{"formula": "BaIrGa", "sg": "P63/mmc", "xc": "r2SCAN", "density of states at the Fermi level with spin-orbit coupling [per eV per atom]": 0.38}
{"formula": "TmV6Sn6", "sg": "P6/mmm", "xc": "r2SCAN", "density of states at the Fermi level with spin-orbit coupling [per eV per atom]": 0.30}
{"formula": "MnCo3Ir12", "sg": "P4/mmm", "xc": "r2SCAN", "density of states at the Fermi level with spin-orbit coupling [per eV per atom]": 0.96, "E_coh (SOC) [eV per atom]": 5.90}
{"formula": "ThZr2Sn", "sg": "Cmcm", "xc": "r2SCAN", "density of states at the Fermi level with spin-orbit coupling [per eV per atom]": 0.68}
{"formula": "Pd3AuSb6Te2", "sg": "R-3", "xc": "r2SCAN", "density of states at the Fermi level with spin-orbit coupling [per eV per atom]": 0.46}
{"formula": "YTa2Fe3", "sg": "P4/mmm", "xc": "r2SCAN", "density of states at the Fermi level with spin-orbit coupling [per eV per atom]": 0.46, "E_coh (SOC) [eV per atom]": 5.43}
{"formula": "Fr3Mn2O8", "sg": "R-3m", "xc": "r2SCAN+U", "density of states at the Fermi level with spin-orbit coupling [per eV per atom]": 0.53}
{"formula": "Mn4SnSb3", "sg": "P-6m2", "xc": "r2SCAN", "density of states at the Fermi level with spin-orbit coupling [per eV per atom]": 0.37}
{"formula": "MnPtSb", "sg": "F-43m", "xc": "r2SCAN", "density of states at the Fermi level with spin-orbit coupling [per eV per atom]": 0.30}
{"formula": "Ta2Ru5GaB2", "sg": "P4/mbm", "xc": "r2SCAN", "density of states at the Fermi level with spin-orbit coupling [per eV per atom]": 0.35}
{"formula": "PtAg8", "sg": "I4/mmm", "xc": "r2SCAN", "density of states at the Fermi level with spin-orbit coupling [per eV per atom]": 0.25}
{"formula": "Mg2MnTaN4", "sg": "P2/m", "xc": "r2SCAN", "density of states at the Fermi level with spin-orbit coupling [per eV per atom]": 0.16, "E_coh (SOC) [eV per atom]": 5.24}
{"formula": "Ca2Cu3AgSn4", "sg": "P-4m2", "xc": "r2SCAN", "density of states at the Fermi level with spin-orbit coupling [per eV per atom]": 0.36}
{"formula": "Y3Pt7Ga4", "sg": "C2/m", "xc": "r2SCAN", "density of states at the Fermi level with spin-orbit coupling [per eV per atom]": 0.39}
{"formula": "Ca2ZnSbN", "sg": "P4/mmm", "xc": "r2SCAN", "density of states at the Fermi level with spin-orbit coupling [per eV per atom]": 0.09}
{"formula": "HfPd6Ag", "sg": "P4/mmm", "xc": "r2SCAN", "density of states at the Fermi level with spin-orbit coupling [per eV per atom]": 0.78}
{"formula": "Pt7ZnGe2", "sg": "I4/mmm", "xc": "r2SCAN", "density of states at the Fermi level with spin-orbit coupling [per eV per atom]": 0.49}
{"formula": "ordered Hf0.5Zr0.5Cu3", "sg": "Pmm2", "xc": "r2SCAN", "density of states at the Fermi level with spin-orbit coupling [per eV per atom]": 0.54, "E_coh (SOC) [eV per atom]": 4.51}
{"formula": "NbPd4Pt2", "sg": "P1", "xc": "r2SCAN", "density of states at the Fermi level with spin-orbit coupling [per eV per atom]": 0.62}
{"formula": "ordered Sr0.5Ca0.5Sb2", "sg": "Pm", "xc": "r2SCAN+rVV10", "density of states at the Fermi level with spin-orbit coupling [per eV per atom]": 0.13}
{"formula": "Sr2Au4GaSi3", "sg": "P-4m2", "xc": "r2SCAN", "density of states at the Fermi level with spin-orbit coupling [per eV per atom]": 0.36}
{"formula": "BaAu3Bi", "sg": "C2/m", "xc": "r2SCAN+rVV10", "density of states at the Fermi level with spin-orbit coupling [per eV per atom]": 0.31}
{"formula": "MoIr3", "sg": "Pmmn", "xc": "r2SCAN", "density of states at the Fermi level with spin-orbit coupling [per eV per atom]": 0.63}
{"formula": "La8GeBi3Te4", "sg": "R-3m", "xc": "r2SCAN+rVV10", "density of states at the Fermi level with spin-orbit coupling [per eV per atom]": 0.44}